formula, space group, functional, net magnetic moment [μB/formula unit]
NaOH·3H2O, "P6_3, no. 173", r²SCAN+rVV10, 0.00
Yb2MgF6, P21/c, DFT (r2SCAN), 0.00
tetradymite-type Bi2Te2Se, -, r²SCAN+D4, 0.00
KAgSn, "I4/mmm, no. 139", r²SCAN+rVV10, 0.00